DFT results

LuNi in Pnma was studied in r²SCAN, where its unit cell volume (8 atoms) equals 147.3 Å³.

Within PET-MAD-S 1.6 (machine-learned potential), Al5P3As2 in Imm2 is found to have a unit-cell volume of 429.0 Å³, a number of formula units Z of 2 and a volume per atom of 21.45 Å³.